L12-ordered CoNi3 by r2SCAN → heat of formation 0.0 eV/atom
Rb2Al2Sb2O7 (P-3m1, No. 164) by r2SCAN+rVV10 → heat of formation -2.4 eV/atom